First-principles data

Formula  Space group  Functional  Calculated band gap [eV]
Rb2HgNp2Se6  C2/m  HSE06  1.99
BaZr4Se8 (barium zirconium selenide)  R-3m  HSE06  0.00